Calculated properties

[r2SCAN+rVV10] Cu2SnS3 in Cc: magnetic moment = 0.00 μB/formula unit
[r2SCAN+rVV10] Y2In3NpTe6 in C2/m: total magnetic moment = 0.00 μB/formula unit